Calculated properties

Calculations on Mg6GaBi (Amm2) with DFT (r2SCAN) yield a quadrupole coupling size (Bi) of 82.3 MHz and a highest NQR line (Bi) of 13.0 MHz.
Calculations on KTaP2O6(P2O7) (P212121) with DFT (r2SCAN) yield a nearest neighbours (P–O) of 1.46 Å, a nearest neighbours (Ta–O) of 1.92 Å and a nearest neighbours (K–O) of 2.62 Å.
Calculations on Ge2S3Se (Pm) ((100) in-plane biaxial strain of +2%) with rVV10 yield a lowest optical phonon at the zone centre (negative if imaginary) of 82.57 cm⁻¹.
With DFT (r2SCAN), we obtain for Gd2Ru3Al (P63/mmc) a bulk modulus of 138 GPa.
Calculations on SrMg2Ga2N4 (P4/m) with DFT (r2SCAN) yield a volume of 12.8 Å³/atom.
Calculations on holes in Cd4ZnO5 (I4) with r²SCAN with spin–orbit coupling (remark: The undoped crystal's own electrons and holes change the coefficient by 10 μV/K or more up to 10¹⁹ per cm³ at 300 K, up to 10²⁰ at 600 K and up to 10²⁰ at 900 K, and the second set's often at heavier doping and lower temperature too. Those values, of which some even have their sign reversed, hang on the gap, and on giving electrons and holes the same relaxation time. r2SCAN usually makes a gap too narrow. HSE06 gives these bands a gap of 1.05 eV) yield a Seebeck coefficient at 900 K (doping 1e+18 per cm³) of -63 μV/K, a Seebeck coefficient at 900 K (doping 1e+19 per cm³) of -42 μV/K, a Seebeck coefficient at 900 K (doping 1e+20 per cm³) of 200 μV/K and a Seebeck coefficient at 900 K (doping 1e+21 per cm³) of 266 μV/K.
With r²SCAN+rVV10, we obtain for Gd2Ti2O7(110) on Ge(110) a work of separation of 0.790 J/m², a shortest distance across of 1.92 Å and an interface dipole of -1.38 eV.
Calculations on rock-salt ScSb with PBEsol with spin–orbit coupling yield an electron phonon coupling lambda of 0.12, a three lowest branches share of lambda of 38 %, a superconducting temperature of 0.00 K, a superconducting temperature anisotropic of 0.00 K, a Sommerfeld coefficient with phonon enhancement of 0.98 mJ/(K² mol of formula units) and a states of both spins at Fermi level of 0.19 per eV per atom.
With DFT (r2SCAN), we obtain for WGe2 (I4/mmm) ((001) in-plane biaxial strain of +2.4%) a lattice constant a of 3.403 Å, a lattice constant c of 8.102 Å, a density of 11.65 g/cm³, a mean distance to the nearest neighbour of 2.665 Å, a shortest distance from Ge to its first shell of neighbours of 2.629 Å and a longest distance from Ge to its first shell of neighbours of 2.795 Å. In experiments on WGe2 (β, C11b MoSi2-type, I4/mmm), a = 3.32, c = 8.192 Å (high-pressure synthesised phase). In experiments on unstrained WGe2 (MoSi2 type, I4/mmm), the density is 12.1 g/cm³ (X-ray density, Ge-rich limit of homogeneity range, X-ray powder diffraction).
Calculations on In2B2PSb3 (R3m) with PET-OMAD-S (machine-learned potential) (remark: without LO-TO splitting) yield a highest zone-center phonon of 726 cm-1.
With DFT (r2SCAN), we obtain for SrCaCr2O8 (I-4m2) (at 300 K) a median speed (heat carriers) of 3.1 km/s.
Calculations on LiNb3Cl8 (Cmce) with r²SCAN shifted to the HSE06 gap yield a calculated onset above band gap of 0.01 eV, an onset of direct absorption at 10 per μm of 1.47 eV, a direct absorption at 589 nm of 0.00 per μm and an efficiency of an ideal solar cell 0.5 μm thick by direct absorption of 21.8 %.
Calculations on Ba4GeP4 (P42/nmc) with r²SCAN+rVV10 yield a calculated band gap of 0.55 eV.
With r²SCAN+rVV10, we obtain for BiZn2Mn2GaTe4 (Imm2) a bulk modulus of 46 GPa.
Calculations on La2YO3 (P-3m1) ((0001) in-plane biaxial strain of +1.2%) with DFT (r2SCAN) yield a density of states within about 0.2 eV of the Fermi level of 0.443 states/eV per atom, an energy relative to the unstrained cell of 2.288 meV/atom and a mean in-plane stress, positive in tension of 2.016 GPa.
With r²SCAN with spin–orbit coupling, we obtain for electrons in Pt5InAs (P4/mmm) (remark: The undoped crystal's own electrons and holes change the coefficient by 10 μV/K or more up to 10²¹ per cm³ at 300 K, up to 10²¹ at 600 K and up to 10²¹ at 900 K, and the second set's often at heavier doping and lower temperature too. Those values hang on the overlap, and on giving electrons and holes the same relaxation time. r2SCAN can close a real gap. HSE06 gives these bands no gap) a Seebeck coefficient at 900 K (doping 1e+18 per cm³) of -9 μV/K, a Seebeck coefficient at 900 K (doping 1e+19 per cm³) of -9 μV/K, a Seebeck coefficient at 900 K (doping 1e+20 per cm³) of -10 μV/K and a Seebeck coefficient at 900 K (doping 1e+21 per cm³) of -23 μV/K.
Calculations on Rb2LiGdF6 (Fm-3m) with hybrid DFT (HSE06) yield a calculated least direct gap of 8.90 eV.
Calculations on Ba5Mg4Ga4 (I4/m) with DFT (r2SCAN) yield a mean Bader charge (Ba) of 0.94 e, a mean Bader charge (Mg) of 1.12 e and a mean Bader charge (Ga) of -2.29 e.
With DFT (r2SCAN), we obtain for EuV2O6 (C2/m) a states at the Fermi level per eV per atom of its element (Eu 5d) of 0.039, a states at the Fermi level per eV per atom of its element (Eu 4f) of 1.53, a states at the Fermi level per eV per atom of its element (V 3d) of 0.45 and a states at the Fermi level per eV per atom of its element (O 2p) of 0.034.
Calculations on C8H8O4Zn (P-1) with r²SCAN+rVV10 yield a hole mass (along b) of 2.9 m_e and a hole mass (at 4° from a) of 37 m_e.
Calculations on NbCo2B4 (Immm) with DFT (PBEsol) (remark: without LO-TO splitting) yield a highest zone-center phonon of 820 cm-1.
Calculations on TiAuGa (P-6m2) with AM05 yield a volume of 16.1 Å³/atom.
Calculations on MoCo5Ga4 (P4/mmm) with DFT (r2SCAN) yield a formation energy of -0.13 eV/atom.
With r²SCAN+D4, we obtain for YAlC (Cmcm) an elongation of the equilibrium shape of 1.06, a flatness of the equilibrium shape of 1.05, a share of the equilibrium shape on its main form of face of 45 %, a mean surface energy of the equilibrium shape of 1.54 J/m², a formation energy of a 5 nm particle of -0.309 eV per atom and a sphericity of the equilibrium shape of 0.89.
With DFT (PBEsol), we obtain for MgScCu2Ag2 (Imm2) a formation energy of -0.16 eV/atom.
With r²SCAN+rVV10, we obtain for Tb4Sb3 (I-43d) a formation energy of -1.22 eV/atom.
With DFT (r2SCAN), we obtain for MgFe5Rh6 (Immm) a magnetisation of 1.61 T and a spin polarisation at Fermi level of -72 %.
Calculations on RbMgScCl6 (P-31c) (calculated at 300 K) with r²SCAN+rVV10 yield a lattice thermal conductivity (a) of 0.99 W/(m K), a lattice thermal conductivity (b) of 0.99 W/(m K) and a lattice thermal conductivity (c) of 0.42 W/(m K).
With hybrid DFT (HSE06), we obtain for V2Pd2GeSi (Pmc21) (at the lattice parameters of Ta2Pd2GeSi) a magnetic moment of 0.78 μB/atom.
Calculations on CuBS2(1 0 -1) (P21) (B termination above S) with DFT (r2SCAN) yield a surface energy of 0.39 J/m2.
With DFT (r2SCAN), we obtain for EuMgF4 (Cmcm) (remark: has imaginary modes) a most imaginary phonon frequency of -111 cm-1, a highest phonon frequency of 651 cm-1 and a highest longitudinal phonon frequency at gamma of 651 cm-1.
With r²SCAN+rVV10, we obtain for Os(0001) on Ca-ended CaSnO3(010) (orthorhombic perovskite structure) a spacing of 2.36 Å.